Calculated properties

Within PBEsol on HSE06 bands with spin–orbit coupling, holes in scheelite SrWO4 (I41/a) (remark: The power factor isn't converged with the carriers' mesh of wavevectors; At their thermal speed the carriers would travel less than 0.5 nm between collisions, so transport in bands, which the calculation assumes, doesn't hold) is found to have a drift mobility at 300 K of 2.2 cm²/(V s), a weighted mobility at 300 K of 16 cm²/(V s), a diffusion coefficient at 300 K of 0.057 cm²/s, a momentum relaxation time at 300 K of 4.7 fs, an acoustic branches share of resistance to nearest 5 percent of 0.00 and a conductivity mass at 300 K of 3.7 m_e. Within PBEsol on HSE06 bands with spin–orbit coupling, p-type transport in wurtzite cadmium monosulfide is found to have a drift mobility at 300 K (a) of 30 cm²/(V s) and a drift mobility at 300 K (c) of 22 cm²/(V s). Within PBEsol on HSE06 bands, electron carriers in Al2InN3 (#36) is found to have a drift mobility at 300 K of 480 cm²/(V s), a weighted mobility at 300 K of 72 cm²/(V s), a diffusion coefficient at 300 K of 12 cm²/s, a momentum relaxation time at 300 K of 79 fs, an acoustic branches share of resistance to nearest 5 percent of 25 and a conductivity mass at 300 K of 0.29 m_e.